Computed values

| compound | space group | theory | result | lab value |
|---|---|---|---|---|
| Ca₂AgWO₆ | P1 | DFT (r2SCAN) | energy above the convex hull 101 meV atom⁻¹; atomization energy per atom 5.54 eV atom⁻¹; mass density 5.90 g/cc; formation energy with SOC -2.328 eV atom⁻¹ | - |
| LiPaBr₆ | C2/m | r²SCAN+rVV10 | energy above the convex hull 0.0 meV atom⁻¹; atomization energy per atom 3.79 eV atom⁻¹; mass density 4.76 g/cc; formation energy with SOC -1.632 eV atom⁻¹ | - |
| CsEuBi | P4/nmm | r²SCAN+rVV10 | energy above the convex hull 0.0 meV atom⁻¹; atomization energy per atom 2.77 eV atom⁻¹; mass density 5.80 g/cc; formation energy with SOC -0.847 eV atom⁻¹ | - |
| Sr2BiIn3O8 | R3m | DFT (r2SCAN) | energy above the convex hull 97 meV atom⁻¹; atomization energy per atom 4.60 eV atom⁻¹; mass density 6.35 g/cc; formation energy with SOC -2.019 eV atom⁻¹ | - |
| Sr₂MnTaO₆ | C2/m | r²SCAN+U | energy above the convex hull 0.0 meV atom⁻¹; mass density 6.73 g/cc; formation energy with SOC -3.091 eV atom⁻¹ | - |
| stronalsite (Na₂SrAl₄Si₄O₁₆) | - | DFT (r2SCAN) | energy above the convex hull 0.0 meV atom⁻¹; atomization energy per atom 6.18 eV atom⁻¹; mass density 2.91 g/cc | density 2.943 g/cm³ (stronalsite, minor Ba present, X-ray cell) |
| Zr₁₁VO₂₄ | P1 | r²SCAN+U | energy above the convex hull 21 meV atom⁻¹; mass density 5.67 g/cc | - |
| CsCaHgCl₅ | C2/c | r²SCAN+rVV10 | energy above the convex hull 60 meV atom⁻¹; atomization energy per atom 3.23 eV atom⁻¹; mass density 3.57 g/cc; formation energy with SOC -1.939 eV atom⁻¹ | - |
| FrRa₂Ni₂F₉ | R3m | r²SCAN+U | energy above the convex hull 16 meV atom⁻¹; mass density 7.18 g/cc; formation energy with SOC -3.171 eV atom⁻¹ | - |
| C18H14Cl2N2Zn | P-1 | r²SCAN+rVV10 | energy above the convex hull 175 meV atom⁻¹; atomization energy per atom 5.13 eV atom⁻¹; mass density 1.68 g/cc | - |
| K₄Cu₃MgF₁₂ | Cmmm | r²SCAN+U | energy above the convex hull 24 meV atom⁻¹; mass density 3.84 g/cc | - |
| PbVF₆ | P1̄ | r²SCAN+U | energy above the convex hull 2 meV atom⁻¹; mass density 5.13 g/cc; formation energy with SOC -2.814 eV atom⁻¹ | - |